C22H19CuN3O5S in P1 by r2SCAN+rVV10 -> ΔE_hull 224 meV/atom, cohesive energy E_c 5.09 eV/atom, ρ 1.72 g/cc
CsK2AcCl6 in P21/c by r2SCAN+rVV10 -> ΔE_hull 84 meV/atom, cohesive energy E_c 3.94 eV/atom, ρ 3.00 g/cc, energy of formation including the spin-orbit interaction -2.504 eV/atom
Ca5NbN5 in Pbcm by r²SCAN -> ΔE_hull 0.0 meV/atom, cohesive energy E_c 4.98 eV/atom, ρ 3.38 g/cc
Bi2CuMnO6 in C2 by r2SCAN+U -> ΔE_hull 71 meV/atom, ρ 8.76 g/cc, energy of formation including the spin-orbit interaction -1.272 eV/atom
LaTaN3 in Cm by r²SCAN -> ΔE_hull 62 meV/atom, cohesive energy E_c 6.62 eV/atom, ρ 8.82 g/cc, energy of formation including the spin-orbit interaction -1.367 eV/atom
Sr4AgF10 in R-3m by r²SCAN -> ΔE_hull 47 meV/atom, cohesive energy E_c 4.87 eV/atom, ρ 4.61 g/cc
MnI2F in P-1 by r2SCAN+U+rVV10 -> ΔE_hull 128 meV/atom, ρ 4.43 g/cc
Cs3AcO3 in Imma by r2SCAN+rVV10 -> ΔE_hull 46 meV/atom, cohesive energy E_c 4.17 eV/atom, ρ 5.90 g/cc, energy of formation including the spin-orbit interaction -2.071 eV/atom
Fr2ICl in R-3m by r2SCAN+rVV10 -> ΔE_hull 60 meV/atom, ρ 4.93 g/cc, energy of formation including the spin-orbit interaction -1.941 eV/atom
Sr2ZnSnS5 in Cmc2_1 by r²SCAN -> ΔE_hull 44 meV/atom, cohesive energy E_c 4.02 eV/atom, ρ 4.11 g/cc, energy of formation including the spin-orbit interaction -1.452 eV/atom
Cs2HfAt6 in Fm-3m by r2SCAN+rVV10 -> ΔE_hull 0.0 meV/atom, ρ 6.77 g/cc, energy of formation including the spin-orbit interaction -1.076 eV/atom
Sn2TeAt2 in R-3m by r2SCAN+rVV10 -> ΔE_hull 8 meV/atom, ρ 6.82 g/cc, energy of formation including the spin-orbit interaction -0.274 eV/atom